Simulation summary

Compound	Symmetry	Case	Method	Remark	Result
ScRhPt2	P4/mmm	uniaxially strained by +2% along [100], zero transverse strain	optB88-vdW	-	calculated bandgap energy 0.0 eV
TiSi4C5	I-4	+1.2% biaxial strain in the (001) plane	DFT-r2SCAN	without LO-TO splitting	maximum zone-center phonon frequency (no LO-TO splitting) 808 cm^-1
BaRu2Al9	P6/mmm	-	DFT-r2SCAN	-	barium 5p occupation number per atom 5.9; centroid of the occupied Ba 5p PDOS (EF = 0) -13.73 eV; ruthenium 4d occupation number per atom 7.8; centroid of the occupied Ru 4d PDOS (EF = 0) -2.73 eV; aluminum 3p occupation number per atom 2.1; centroid of the occupied Al 3p PDOS (EF = 0) -3.11 eV
β-dipotassium carbonate	-	copper interstitial (Cu_i), growth conditions giving the lowest defect formation energy	r²SCAN with HSE06 band edges	-	E_form (EF at midgap) 3.28 eV
SnSb2Se5	P1	-	r²SCAN+rVV10 and r²SCAN	-	mean energy of the longitudinal polar phonons 17 meV
hexagonal gallium nitride	-	complex formed by lithium on the gallium site and arsenic on the nitrogen site (Li_Ga–As_N)	DFT-HSE06	As_N–Li_Ga can rearrange into a lower defect	complex binding energy (Fermi energy at mid-gap, positive means attraction) 1.04 eV; complex binding energy (Fermi energy at the conduction band edge, positive means attraction) 0.49 eV; complex binding energy (neutral pair from neutral constituents, positive means attraction) 2.20 eV
Ca3Cd(CO3)4	R32	-	DFT-r2SCAN	-	formation energy relative to the convex hull 35 meV per atom; cohesive energy Ec 5.76 eV atom⁻¹; theoretical density 3.16 g/cm3
CaBiCr2O6	Pmn21	-	r²SCAN+U	-	formation energy per atom -2.3 eV atom⁻¹
Ac(SeO4)Cl	C2/m	-	DFT-r2SCAN	-	actinium 6d occupation number per atom 1.0; occupied Ac 6d band centre relative to the VBM -3.13 eV; actinium 5f occupation number per atom 0.4; occupied Ac 5f band centre relative to the VBM -2.41 eV; selenium 4p occupation number per atom 1.4; occupied Se 4p band centre relative to the VBM -6.09 eV
K2Mn3(AsO4)3	C2/c	-	r²SCAN+U	-	Mn 3d partial density of states at the Fermi level per eV per Mn atom 0.17; As 4s partial density of states at the Fermi level per eV per As atom 0.002; As 4p partial density of states at the Fermi level per eV per As atom 0.005; O 2p partial density of states at the Fermi level per eV per O atom 0.034
ThMn2GaGe	I4mm	double counting: fixed, kelvin: 600	r²SCAN+DMFT at 600 K with a fixed double counting, paramagnetic	-	energy gap from paramagnetic DMFT 0.0 eV; largest long-lived local moment along one axis in paramagnetic DMFT 3.03 Bohr magnetons; largest instantaneous local magnetic moment along one axis from DMFT 3.33 Bohr magnetons
Y2IrAgAl4	Amm2	-	DFT-r2SCAN	-	L* (CIELAB colour) 78; a* value 2; CIELAB b* 6; C* value in CIELAB color space 6